Computed values

EuYbPCl in R-3m by r2SCAN → unit-cell volume (hexagonal axes) 604.3 Å³, number of atoms in the cell 24, volume per atom 25.18 Å³
Pt3V in Pmmn, No. 59 by PBEsol → cell volume (8 atoms) 115.3 Å³
C5As4 in R3c, No. 161 by r²SCAN+D3(BJ) → volume of the unit cell (hexagonal axes) 1217 Å³, number of atoms in the cell 54
Al3PdZr3Si2 in P-62m, No. 189 by HSE06 → unit-cell volume (9 atoms) 151.7 Å³, volume per atom 16.85 Å³